DFT results

With r2SCAN+rVV10, we obtain for BaO (Pm-3n) an energy above hull of 227 meV/atom, a cohesive energy of 5.14 eV/atom and a density of 3.96 g/cm³. In experiments on BaO (Fm-3m), the cohesive energy is 235 kcal/mol, or 5.095 eV per atom. In experiments on BaO (rock salt, Fm-3m), the density is 5.992 g/cm³ (298 K, X-ray density). With r2SCAN+rVV10, we obtain for Fr2TmAgCl6 (Fm-3m) (remark: 4f levels left out) an energy above hull of 0.0 meV/atom, a density of 5.21 g/cm³ and a formation energy with spin-orbit coupling of -2.217 eV/atom. Calculations on K3UPu2S6 (C2/m) with r2SCAN+rVV10 yield an energy above hull of 0.0 meV/atom, a cohesive energy of 4.80 eV/atom, a density of 5.34 g/cm³ and a formation energy with spin-orbit coupling of -1.894 eV/atom. With r2SCAN+rVV10, we obtain for Tl2BiInI6 (No. 146) an energy above hull of 63 meV/atom, a cohesive energy of 2.42 eV/atom, a density of 5.51 g/cm³ and a formation energy with spin-orbit coupling of -0.486 eV/atom.